Calculated properties

Formula  Functional  Lattice vibrational entropy at 50 K [J/(mol K)]  Lattice vibrational entropy at 100 K [J/(mol K)]  Lattice vibrational entropy at 200 K [J/(mol K)]  Lattice vibrational entropy at 298 K [J/(mol K)]  Lattice vibrational entropy at 600 K [J/(mol K)]  Lattice vibrational entropy at 1000 K [J/(mol K)]
ilmenite-type MnSnO3  r2SCAN+U  5.5  23.0  63.5  98.5  174.5  235.5